DFT results

When WTa2Ba4O12 (R3m) (temp. 300 K) is calculated with r2SCAN, the cutoff frequency for 50% of the phonon heat transport in 100 nm grains is 66 cm⁻¹ and the cutoff frequency for 90% of the phonon heat transport in 100 nm grains is 319 cm⁻¹.